{"formula": "GaCrO4", "sg": "Cmcm", "xc": "r2SCAN+U", "total magnetic moment [μB per formula unit]": 0.00}
{"formula": "KRhF7", "sg": "C2/m", "xc": "r2SCAN", "total spin moment [μB/formula unit]": 3.00}
{"formula": "Rb2HgSnTe4", "sg": "#121", "xc": "HSE06", "net moment per formula unit [μB]": 0.00}
{"formula": "MgNi2H3", "sg": "I4/mmm", "xc": "r2SCAN", "net moment per formula unit [μB]": 0.00}
{"formula": "Ni3Zn2", "sg": "I4/mmm", "xc": "r2SCAN", "magnetic moment per formula unit [μB]": 0.00}
{"formula": "Y2CuGe2", "sg": "C2/m", "xc": "r2SCAN", "remark": "the magnetic order is undecided", "magnetic moment [μB/formula unit]": 0.62}
{"formula": "CaRh2O4", "sg": "#62", "xc": "PBE0", "M_tot per f.u. [Bohr magnetons]": 0.00}
{"formula": "PdAl2", "sg": "Fm-3m", "xc": "r2SCAN", "net moment per formula unit [μB]": 0.00}
{"formula": "Th2N2Po", "sg": "#139", "xc": "r2SCAN+rVV10", "magnetic moment [μB/formula unit]": 0.00}
{"formula": "Ce2Rh6Be", "sg": "#225", "xc": "r2SCAN", "magnetic moment [μB/formula unit]": 0.00}
{"formula": "KTaN2", "sg": "#122", "xc": "SCAN", "magnetic moment per formula unit [μB]": 0.00}
{"formula": "Ce2AuZnSi2", "sg": "#187", "xc": "PBEsol", "remark": "another spin order may be lower", "total spin moment [μB/formula unit]": 1.22}